Simulation summary

When ZrTaN3 [R-3] (wavelength: 355, thickness: 2000, diameter: 80, bias: 5, gap: HSE06, bands: semilocal) is calculated with AMSET (on r2SCAN's bands), the electron mobility (μe) in the PD is 125.9 cm²/(V s) and the hole drift mobility in the photodiode is 57.8 cm²/(V s).
When BaO [P63/mmc] (wavelength: 248, thickness: 2000, diameter: 80, bias: 5, gap: HSE06, bands: semilocal) is calculated with AMSET (on r2SCAN's bands), the electron mobility (μe) in the PD is 41.9 cm²/(V s) and the hole drift mobility in the photodiode is 5.5 cm²/(V s).
We ran AMSET (on HSE06's bands) on Ag2CdSnTe4 [I-4] (wavelength: 980, thickness: 1500, diameter: 30, bias: 3, gap: HSE06, bands: hse06) and found that its electron mobility (μe) in the PD is 1650.0 cm²/(V s) and its hole drift mobility in the photodiode is 121.6 cm²/(V s).
We ran AMSET (on r2SCAN's bands) on SrLaGaSnO6 [P21] (wavelength: 248, thickness: 2000, diameter: 50, bias: 3, gap: HSE06, bands: semilocal, hole mobility: 10.6, shift: 0.28) (remark: with an input set by hand) and found that its electron mobility (μe) in the PD is 75.6 cm²/(V s).